Simulation summary

compound, symmetry, system, method, remark, result
trisilver phosphate, P-43n, n-type carriers, r²SCAN with spin–orbit coupling, "The undoped crystal's own electrons and holes change the coefficient by 10 μV/K or more up to 10¹⁸ per cm³ at 600 K and up to 10¹⁹ at 900 K, and the second set's often at heavier doping and lower temperature too. Those values hang on the gap, and on giving electrons and holes the same relaxation time. r2SCAN usually makes a gap too narrow. HSE06 gives these bands a gap of 1.76 eV", highest power factor over relaxation time (300 K) 2.6 ×10¹⁰ W/(m K² s); highest power factor over relaxation time (600 K) 7.2 ×10¹⁰ W/(m K² s); highest power factor over relaxation time (900 K) 13 ×10¹⁰ W/(m K² s)
GaGeSe, R-3m, n-type carriers, HSE06 with spin–orbit coupling, -, "highest power factor over relaxation time (with a coefficient of at least 100 microvolt per K, 300 K) 1.3 ×10¹⁰ W/(m K² s)"
aluminium thiophosphate, I222, n-type carriers, r²SCAN with spin–orbit coupling, -, highest power factor over relaxation time (300 K) 5.0 ×10¹⁰ W/(m K² s); highest power factor over relaxation time (600 K) 13 ×10¹⁰ W/(m K² s); highest power factor over relaxation time (900 K) 23 ×10¹⁰ W/(m K² s)
In(NH3)(NH2)F2, P21/c, electrons, r²SCAN with spin–orbit coupling, -, highest power factor over relaxation time (300 K) 2.8 ×10¹⁰ W/(m K² s); highest power factor over relaxation time (600 K) 7.7 ×10¹⁰ W/(m K² s); highest power factor over relaxation time (900 K) 14 ×10¹⁰ W/(m K² s)
SrErCuS3, Cmcm, n-type carriers, HSE06 hybrid DFT, -, highest power factor over relaxation time (300 K) 3.5 ×10¹⁰ W/(m K² s); highest power factor over relaxation time (600 K) 10 ×10¹⁰ W/(m K² s); highest power factor over relaxation time (900 K) 18 ×10¹⁰ W/(m K² s)
Zn2TeS, Cm, n-type carriers, r²SCAN with spin–orbit coupling, -, highest power factor over relaxation time (300 K) 1.6 ×10¹⁰ W/(m K² s); highest power factor over relaxation time (600 K) 6.3 ×10¹⁰ W/(m K² s); highest power factor over relaxation time (900 K) 15 ×10¹⁰ W/(m K² s)
Te2SO7, Pmn21, n-type carriers, HSE06 with spin–orbit coupling, -, highest power factor over relaxation time (300 K) 10 ×10¹⁰ W/(m K² s); highest power factor over relaxation time (600 K) 16 ×10¹⁰ W/(m K² s); highest power factor over relaxation time (900 K) 18 ×10¹⁰ W/(m K² s)
dittmarite-type KMgPO4·H2O, -, positive charge carriers (holes), HSE06 with spin–orbit coupling, "The holes are so heavy that they may hop rather than move in bands, which the calculation assumes", highest power factor over relaxation time (300 K) 10 ×10¹⁰ W/(m K² s); highest power factor over relaxation time (600 K) 12 ×10¹⁰ W/(m K² s); highest power factor over relaxation time (900 K) 13 ×10¹⁰ W/(m K² s)
CaAgBi, P63mc, n-type carriers, HSE06 with spin–orbit coupling, -, highest power factor over relaxation time (300 K) 18 ×10¹⁰ W/(m K² s); highest power factor over relaxation time (600 K) 58 ×10¹⁰ W/(m K² s); highest power factor over relaxation time (900 K) 100 ×10¹⁰ W/(m K² s)
AgBSe2, C2/c, n-type carriers, HSE06 with spin–orbit coupling, -, highest power factor over relaxation time (300 K) 13 ×10¹⁰ W/(m K² s); highest power factor over relaxation time (600 K) 39 ×10¹⁰ W/(m K² s); highest power factor over relaxation time (900 K) 65 ×10¹⁰ W/(m K² s)
Zr2Ni2GaBi, I-42d, holes, r²SCAN with spin–orbit coupling, "The undoped crystal's own electrons and holes change the coefficient by 10 μV/K or more up to 10¹⁹ per cm³ at 600 K and up to 10²⁰ at 900 K, and the second set's often at heavier doping and lower temperature too. Those values, of which some even have their sign reversed, hang on the gap, and on giving electrons and holes the same relaxation time. HSE06 gives these bands a gap of 0.60 eV", highest power factor over relaxation time (300 K) 18 ×10¹⁰ W/(m K² s); highest power factor over relaxation time (600 K) 36 ×10¹⁰ W/(m K² s); highest power factor over relaxation time (900 K) 45 ×10¹⁰ W/(m K² s)
lithium cadmium borate, P-1, n-type carriers, HSE06 with spin–orbit coupling, -, highest power factor over relaxation time (300 K) 2.9 ×10¹⁰ W/(m K² s); highest power factor over relaxation time (600 K) 8.1 ×10¹⁰ W/(m K² s); highest power factor over relaxation time (900 K) 15 ×10¹⁰ W/(m K² s)
NaTaN2, R-3m, positive charge carriers (holes), HSE06 with spin–orbit coupling, -, highest power factor over relaxation time (300 K) 16 ×10¹⁰ W/(m K² s); highest power factor over relaxation time (600 K) 50 ×10¹⁰ W/(m K² s); highest power factor over relaxation time (900 K) 86 ×10¹⁰ W/(m K² s)
trilithium hexahydroaluminate, R-3, n-type carriers, HSE06 with spin–orbit coupling, -, highest power factor over relaxation time (300 K) 34 ×10¹⁰ W/(m K² s); highest power factor over relaxation time (600 K) 73 ×10¹⁰ W/(m K² s); highest power factor over relaxation time (900 K) 99 ×10¹⁰ W/(m K² s)
potassium lanthanum sulfide, R-3m, positive charge carriers (holes), r²SCAN with spin–orbit coupling, -, highest power factor over relaxation time (300 K) 20 ×10¹⁰ W/(m K² s); highest power factor over relaxation time (600 K) 38 ×10¹⁰ W/(m K² s); highest power factor over relaxation time (900 K) 48 ×10¹⁰ W/(m K² s)
BaBi2F8, C2/m, holes, r²SCAN with spin–orbit coupling, -, highest power factor over relaxation time (300 K) 10 ×10¹⁰ W/(m K² s); highest power factor over relaxation time (600 K) 19 ×10¹⁰ W/(m K² s); highest power factor over relaxation time (900 K) 24 ×10¹⁰ W/(m K² s)